| Formula | Space group | Method | Remark | Total spin moment [μB/formula unit] |
|---|---|---|---|---|
| AlSr₂O₃I | P4/nmm, No. 129 | r²SCAN+rVV10 | - | 0.00 |
| Na2SnTe2 | P-3m1 | HSEsol | - | 0.00 |
| Al₄Ru₁₀Ti₄CsSb₂ | I4/mmm, No. 139 | r2SCAN meta-GGA | - | 0.00 |
| In₃Ir₄Fe | P4/mmm, No. 123 | r²SCAN+rVV10 | another spin order may be lower | 4.40 |
| NiH | P6₃/mmc, No. 194 | r2SCAN meta-GGA | - | 0.00 |
| IrNi₃Co₃ | P6₃/m, No. 176 | r2SCAN meta-GGA | - | 8.77 |
| NbSbO₄ | P2₁/c, No. 14 | HSE06 hybrid DFT | - | 0.00 |
| Pt₃CoPd₄Fe | Cm, No. 8 | r2SCAN meta-GGA | another spin order may be lower | 7.62 |
| GaCoRuV | P4mm, No. 99 | mBEEF | another spin order may be lower | 1.20 |
| AuMgCs₂As | Cmcm, No. 63 | r2SCAN meta-GGA | - | 0.00 |
| Ac₂CeRb₃O₆ | C2/m, No. 12 | r²SCAN+U | - | 1.00 |
| ZnCdCuTe₃ | C2/m, No. 12 | r²SCAN+rVV10 | - | 0.00 |
| MnBaO₂Cl | Cmcm, No. 63 | r²SCAN+U | - | 0.00 |
| WHgS₂ | P3̄m1, No. 164 | r²SCAN+rVV10 | - | 0.00 |
| Bi7ZrSb24Se48 | Cm | r²SCAN+rVV10 | - | 0.00 |
| WTiS₄ | P6₃/mmc, No. 194 | r2SCAN meta-GGA | - | 0.00 |
| SrAlO₄B | Pccn, No. 56 | r2SCAN meta-GGA | - | 0.00 |
| CuNiCo₄ | P3m1, No. 156 | DFT (PBEsol) | another spin order may be lower | 7.05 |
| ZrNaRbF₆ | Cmcm, No. 63 | r2SCAN meta-GGA | - | 0.00 |
| Sc2ON | I41/amd | r2SCAN meta-GGA | - | 0.00 |
| half-Heusler FeTiSb | - | DFT (PBE) | doubtful | 1.0 |
| Ba3PdO4 | Pnma | r²SCAN+rVV10 | - | 0.00 |
| Ti2Pt | I4/mcm | r2SCAN meta-GGA | - | 0.00 |
| rhombohedral NiF3 | R-3c | r2SCAN meta-GGA | - | 1.0 |